## BaPt (space group Cmcm, #63)
r2SCAN, harmonic results
r2SCAN vibrational entropy at 298 K: 106.6 J/(mol K)
maximum Γ-point phonon frequency ω_max (r²SCAN, no non-analytic term correction): 110 cm-1
wavenumber of the largest imaginary mode at the r²SCAN level (written as negative, 0 if absent): 0 cm-1
lowest optical phonon frequency ω_opt(Γ) in r2SCAN (< 0 if imaginary): 55 cm-1
average phonon frequency (r2SCAN): 71 cm-1
DFT-r2SCAN zero point energy: 13.3 meV atom⁻¹

## Sc4AlN3 (space group P63/mmc, #194)
r2SCAN, harmonic results
r2SCAN vibrational entropy at 298 K: 143.2 J/(mol K)
maximum Γ-point phonon frequency ω_max (r²SCAN, no non-analytic term correction): 602 cm-1
wavenumber of the largest imaginary mode at the r²SCAN level (written as negative, 0 if absent): 0 cm-1
lowest optical phonon frequency ω_opt(Γ) in r2SCAN (< 0 if imaginary): 56 cm-1
average phonon frequency (r2SCAN): 339 cm-1
DFT-r2SCAN zero point energy: 63.1 meV atom⁻¹

## CuSeO4 (cupric selenate) (space group Pnma, #62)
harmonic phonons (r2SCAN, with PBEsol+U's Born charges) results
r2SCAN vibrational entropy at 298 K: 121.8 J/(mol K)
constant-volume heat capacity at 298 K (r2SCAN, harmonic approximation): 110.4 J/(mol K)
maximum Γ-point phonon frequency ω_max (r²SCAN, no non-analytic term correction): 898 cm-1
wavenumber of the largest imaginary mode at the r²SCAN level (written as negative, 0 if absent): 0 cm-1
lowest optical phonon frequency ω_opt(Γ) in r2SCAN (< 0 if imaginary): 63 cm-1
average phonon frequency (r2SCAN): 387 cm-1

## LaMnSbO6 (space group P312, #149)
harmonic phonons (r2SCAN, with PBEsol+U's Born charges) results
r2SCAN vibrational entropy at 298 K: 167.4 J/(mol K)
constant-volume heat capacity at 298 K (r2SCAN, harmonic approximation): 166.5 J/(mol K)
maximum Γ-point phonon frequency ω_max (r²SCAN, no non-analytic term correction): 692 cm-1
wavenumber of the largest imaginary mode at the r²SCAN level (written as negative, 0 if absent): 0 cm-1
lowest optical phonon frequency ω_opt(Γ) in r2SCAN (< 0 if imaginary): 120 cm-1
average phonon frequency (r2SCAN): 378 cm-1

## Fe2Co7Al2B8 (space group Imm2, #44)
r2SCAN, harmonic results
r2SCAN vibrational entropy at 298 K: 314 J/(mol K)
maximum Γ-point phonon frequency ω_max (r²SCAN, no non-analytic term correction): 790 cm-1
wavenumber of the largest imaginary mode at the r²SCAN level (written as negative, 0 if absent): 0 cm-1
lowest optical phonon frequency ω_opt(Γ) in r2SCAN (< 0 if imaginary): 76 cm-1
average phonon frequency (r2SCAN): 390 cm-1
DFT-r2SCAN zero point energy: 72.6 meV atom⁻¹

## Y6AlSi2 (space group Immm, #71)
r2SCAN, harmonic results
r2SCAN vibrational entropy at 298 K: 309.6 J/(mol K)
maximum Γ-point phonon frequency ω_max (r²SCAN, no non-analytic term correction): 409 cm-1
wavenumber of the largest imaginary mode at the r²SCAN level (written as negative, 0 if absent): 0 cm-1
lowest optical phonon frequency ω_opt(Γ) in r2SCAN (< 0 if imaginary): 58 cm-1
average phonon frequency (r2SCAN): 163 cm-1
DFT-r2SCAN zero point energy: 30.3 meV atom⁻¹

## LiO2 (space group P63/mmc)
r2SCAN, harmonic results
r2SCAN vibrational entropy at 298 K: 57.6 J/(mol K)
maximum Γ-point phonon frequency ω_max (r²SCAN, no non-analytic term correction): 1283 cm-1
wavenumber of the largest imaginary mode at the r²SCAN level (written as negative, 0 if absent): 0 cm-1
lowest optical phonon frequency ω_opt(Γ) in r2SCAN (< 0 if imaginary): 172 cm-1
average phonon frequency (r2SCAN): 372 cm-1
DFT-r2SCAN zero point energy: 69.2 meV atom⁻¹

## SrZr5O11 (space group Cmcm, #63)
r2SCAN, harmonic results
r2SCAN vibrational entropy at 298 K: 345 J/(mol K)
maximum Γ-point phonon frequency ω_max (r²SCAN, no non-analytic term correction): 840 cm-1
wavenumber of the largest imaginary mode at the r²SCAN level (written as negative, 0 if absent): 0 cm-1
lowest optical phonon frequency ω_opt(Γ) in r2SCAN (< 0 if imaginary): 49 cm-1
average phonon frequency (r2SCAN): 343 cm-1
DFT-r2SCAN zero point energy: 63.9 meV atom⁻¹

## Ba3PtSb2 (space group Pnma)
r2SCAN, harmonic results
r2SCAN vibrational entropy at 298 K: 302.4 J/(mol K)
maximum Γ-point phonon frequency ω_max (r²SCAN, no non-analytic term correction): 138 cm-1
wavenumber of the largest imaginary mode at the r²SCAN level (written as negative, 0 if absent): 0 cm-1
lowest optical phonon frequency ω_opt(Γ) in r2SCAN (< 0 if imaginary): 30 cm-1
average phonon frequency (r2SCAN): 82 cm-1
DFT-r2SCAN zero point energy: 15.2 meV atom⁻¹

## YZn5 (space group P6/mmm)
r2SCAN, harmonic results
r2SCAN vibrational entropy at 298 K: 223.2 J/(mol K)
maximum Γ-point phonon frequency ω_max (r²SCAN, no non-analytic term correction): 248 cm-1
wavenumber of the largest imaginary mode at the r²SCAN level (written as negative, 0 if absent): 0 cm-1
lowest optical phonon frequency ω_opt(Γ) in r2SCAN (< 0 if imaginary): 77 cm-1
average phonon frequency (r2SCAN): 140 cm-1
DFT-r2SCAN zero point energy: 26.1 meV atom⁻¹

## ZnSc4N3 (space group P63/mmc, #194)
r2SCAN, harmonic results
r2SCAN vibrational entropy at 298 K: 166.4 J/(mol K)
maximum Γ-point phonon frequency ω_max (r²SCAN, no non-analytic term correction): 599 cm-1
wavenumber of the largest imaginary mode at the r²SCAN level (written as negative, 0 if absent): 0 cm-1
lowest optical phonon frequency ω_opt(Γ) in r2SCAN (< 0 if imaginary): 34 cm-1
average phonon frequency (r2SCAN): 321 cm-1
DFT-r2SCAN zero point energy: 59.7 meV atom⁻¹

## Zn3Al24O40 (space group Cm, #8)
r2SCAN, harmonic results
r2SCAN vibrational entropy at 298 K: 804 J/(mol K)
maximum Γ-point phonon frequency ω_max (r²SCAN, no non-analytic term correction): 888 cm-1
wavenumber of the largest imaginary mode at the r²SCAN level (written as negative, 0 if absent): 0 cm-1
lowest optical phonon frequency ω_opt(Γ) in r2SCAN (< 0 if imaginary): 57 cm-1
average phonon frequency (r2SCAN): 473 cm-1
DFT-r2SCAN zero point energy: 88.0 meV atom⁻¹

## Nd4Zn3Ga (space group R-3m, #166)
r2SCAN, harmonic results
r2SCAN vibrational entropy at 298 K: 379.2 J/(mol K)
maximum Γ-point phonon frequency ω_max (r²SCAN, no non-analytic term correction): 131 cm-1
wavenumber of the largest imaginary mode at the r²SCAN level (written as negative, 0 if absent): 0 cm-1
lowest optical phonon frequency ω_opt(Γ) in r2SCAN (< 0 if imaginary): 66 cm-1
average phonon frequency (r2SCAN): 92 cm-1
DFT-r2SCAN zero point energy: 17.1 meV atom⁻¹

## TiSn9O20 (space group C2/m, #12)
r2SCAN, harmonic results
r2SCAN vibrational entropy at 298 K: 525 J/(mol K)
maximum Γ-point phonon frequency ω_max (r²SCAN, no non-analytic term correction): 769 cm-1
wavenumber of the largest imaginary mode at the r²SCAN level (written as negative, 0 if absent): 0 cm-1
lowest optical phonon frequency ω_opt(Γ) in r2SCAN (< 0 if imaginary): 94 cm-1
average phonon frequency (r2SCAN): 385 cm-1
DFT-r2SCAN zero point energy: 71.5 meV atom⁻¹

## YHf5N6 (space group C2/m, #12)
r2SCAN, harmonic results
r2SCAN vibrational entropy at 298 K: 269 J/(mol K)
maximum Γ-point phonon frequency ω_max (r²SCAN, no non-analytic term correction): 546 cm-1
wavenumber of the largest imaginary mode at the r²SCAN level (written as negative, 0 if absent): 0 cm-1
lowest optical phonon frequency ω_opt(Γ) in r2SCAN (< 0 if imaginary): 99 cm-1
average phonon frequency (r2SCAN): 315 cm-1
DFT-r2SCAN zero point energy: 58.5 meV atom⁻¹

## Zr9C2N4 (space group P-3c1)
r2SCAN, harmonic results
r2SCAN vibrational entropy at 298 K: 327 J/(mol K)
maximum Γ-point phonon frequency ω_max (r²SCAN, no non-analytic term correction): 564 cm-1
wavenumber of the largest imaginary mode at the r²SCAN level (written as negative, 0 if absent): 0 cm-1
lowest optical phonon frequency ω_opt(Γ) in r2SCAN (< 0 if imaginary): 76 cm-1
average phonon frequency (r2SCAN): 299 cm-1
DFT-r2SCAN zero point energy: 55.6 meV atom⁻¹

## MnCo2Ga3 (space group P4/mmm, #123)
r2SCAN, harmonic results
r2SCAN vibrational entropy at 298 K: 181.8 J/(mol K)
maximum Γ-point phonon frequency ω_max (r²SCAN, no non-analytic term correction): 249 cm-1
wavenumber of the largest imaginary mode at the r²SCAN level (written as negative, 0 if absent): 0 cm-1
lowest optical phonon frequency ω_opt(Γ) in r2SCAN (< 0 if imaginary): 109 cm-1
average phonon frequency (r2SCAN): 183 cm-1
DFT-r2SCAN zero point energy: 34.0 meV atom⁻¹

## Ho4PdZn3 (space group P4/mmm)
r2SCAN, harmonic results
r2SCAN vibrational entropy at 298 K: 367.2 J/(mol K)
maximum Γ-point phonon frequency ω_max (r²SCAN, no non-analytic term correction): 138 cm-1
wavenumber of the largest imaginary mode at the r²SCAN level (written as negative, 0 if absent): 0 cm-1
lowest optical phonon frequency ω_opt(Γ) in r2SCAN (< 0 if imaginary): 45 cm-1
average phonon frequency (r2SCAN): 97 cm-1
DFT-r2SCAN zero point energy: 18.0 meV atom⁻¹

## BiCu3O6 (space group Cmmm, #65)
r2SCAN, harmonic results
r2SCAN vibrational entropy at 298 K: 214 J/(mol K)
maximum Γ-point phonon frequency ω_max (r²SCAN, no non-analytic term correction): 628 cm-1
wavenumber of the largest imaginary mode at the r²SCAN level (written as negative, 0 if absent): 0 cm-1
lowest optical phonon frequency ω_opt(Γ) in r2SCAN (< 0 if imaginary): 85 cm-1
average phonon frequency (r2SCAN): 320 cm-1
DFT-r2SCAN zero point energy: 59.5 meV atom⁻¹

## Sr2Cu3O5 (space group Cmmm, #65)
harmonic phonons (r2SCAN, with PBEsol+U's Born charges) results
r2SCAN vibrational entropy at 298 K: 236 J/(mol K)
constant-volume heat capacity at 298 K (r2SCAN, harmonic approximation): 210 J/(mol K)
maximum Γ-point phonon frequency ω_max (r²SCAN, no non-analytic term correction): 584 cm-1
wavenumber of the largest imaginary mode at the r²SCAN level (written as negative, 0 if absent): 0 cm-1
lowest optical phonon frequency ω_opt(Γ) in r2SCAN (< 0 if imaginary): 62 cm-1
average phonon frequency (r2SCAN): 280 cm-1

## V3Cr2B6 (space group Cmmm)
r2SCAN, harmonic results
r2SCAN vibrational entropy at 298 K: 128 J/(mol K)
maximum Γ-point phonon frequency ω_max (r²SCAN, no non-analytic term correction): 905 cm-1
wavenumber of the largest imaginary mode at the r²SCAN level (written as negative, 0 if absent): 0 cm-1
lowest optical phonon frequency ω_opt(Γ) in r2SCAN (< 0 if imaginary): 169 cm-1
average phonon frequency (r2SCAN): 490 cm-1
DFT-r2SCAN zero point energy: 91.1 meV atom⁻¹

## Sr3Rh2Sb2 (space group Pbcm, #57)
r2SCAN, harmonic results
r2SCAN vibrational entropy at 298 K: 293.3 J/(mol K)
maximum Γ-point phonon frequency ω_max (r²SCAN, no non-analytic term correction): 194 cm-1
wavenumber of the largest imaginary mode at the r²SCAN level (written as negative, 0 if absent): 0 cm-1
lowest optical phonon frequency ω_opt(Γ) in r2SCAN (< 0 if imaginary): 45 cm-1
average phonon frequency (r2SCAN): 114 cm-1
DFT-r2SCAN zero point energy: 21.2 meV atom⁻¹

## Li2EuHfF8 (space group I-4, #82)
harmonic phonons (r2SCAN, with PBEsol+U's Born charges) results
r2SCAN vibrational entropy at 298 K: 278 J/(mol K)
constant-volume heat capacity at 298 K (r2SCAN, harmonic approximation): 251 J/(mol K)
maximum Γ-point phonon frequency ω_max (r²SCAN, no non-analytic term correction): 513 cm-1
wavenumber of the largest imaginary mode at the r²SCAN level (written as negative, 0 if absent): 0 cm-1
lowest optical phonon frequency ω_opt(Γ) in r2SCAN (< 0 if imaginary): 73 cm-1
average phonon frequency (r2SCAN): 286 cm-1

## hafnium tin carbide MAX phase (Hf2SnC)
r2SCAN, harmonic results
r2SCAN vibrational entropy at 298 K: 120.0 J/(mol K)
maximum Γ-point phonon frequency ω_max (r²SCAN, no non-analytic term correction): 583 cm-1
wavenumber of the largest imaginary mode at the r²SCAN level (written as negative, 0 if absent): 0 cm-1
lowest optical phonon frequency ω_opt(Γ) in r2SCAN (< 0 if imaginary): 53 cm-1
average phonon frequency (r2SCAN): 241 cm-1
DFT-r2SCAN zero point energy: 44.8 meV atom⁻¹

## Co4GaGe3 (space group R3, #146)
r2SCAN, harmonic results
r2SCAN vibrational entropy at 298 K: 228.0 J/(mol K)
maximum Γ-point phonon frequency ω_max (r²SCAN, no non-analytic term correction): 299 cm-1
wavenumber of the largest imaginary mode at the r²SCAN level (written as negative, 0 if absent): 0 cm-1
lowest optical phonon frequency ω_opt(Γ) in r2SCAN (< 0 if imaginary): 134 cm-1
average phonon frequency (r2SCAN): 198 cm-1
DFT-r2SCAN zero point energy: 36.8 meV atom⁻¹